Calculated properties

compound  space group  method  result
Rb2CaHgF6  P21/c  DFT (r2SCAN)  cell volume V 358.0 Å³; number of atoms in the cell 20; volume per atom 17.90 Å³
BaPt4Zn  F-43m  MS-PBEl  volume of the conventional unit cell (24 atoms) 450.0 Å³
AuCuAs2O2Se2  P-4m2  DFT (r2SCAN)  volume of the unit cell 124.8 Å³; number of atoms in the cell 8
FeRhIn6  Pmn21  DFT (r2SCAN)  unit cell volume (16 atoms) 351.0 Å³
NaH2N  P-421m  rVV10  volume of the unit cell 78.07 Å³; number of formula units Z 2; volume per atom 9.759 Å³
Sr3PbSe4  Pm-3m  DFT-PBEsol  unit cell volume 235.6 Å³; number of formula units Z 1
delafossite CuAlO2  R-3m  PBEsol+U+D3  conventional cell volume (hexagonal axes) 118.3 Å³; number of formula units Z 3
SiBCP  P3m1  DFT-PBE  conventional cell volume 223.0 Å³; number of atoms in the cell 20